Computed values

According to r2SCAN, ZrTi2Au [P42/mmc] has a cell volume V (8 atoms) of 144.8 Å³ and a volume per atom of 18.10 Å³.
At the r2SCAN level, AgAu7Ga2Sb2 [I4/mmm, tetragonal] shows a unit cell volume (24 atoms) of 509.0 Å³ and a volume per atom of 21.21 Å³.
At the PBEsol level, Co3Ni3Sn2 [Pm, monoclinic] shows a volume of the unit cell of 99.44 Å³ and a number of formula units Z of 1.
According to HSEsol, ScPt2Ga [P6_3/mmc, hexagonal] has a volume of the conventional unit cell of 133.3 Å³, a number of formula units Z of 2 and a volume per atom of 16.67 Å³.
At the PBEsol level, YAgGa [P-6m2, hexagonal] shows a unit cell volume (6 atoms) of 122.2 Å³.
At the r2SCAN level, CaMgTi2O6 [R3, rhombohedral] shows a unit-cell volume (hexagonal axes, 30 atoms) of 332.1 Å³.
According to HSE06, BaCuSeF [P4/nmm, tetragonal] has a volume of the unit cell (Z = 2) of 165.3 Å³ and a volume per atom of 20.66 Å³.
According to rev-vdW-DF2, B1 titanium carbide has a unit-cell volume (8 atoms) of 80.40 Å³.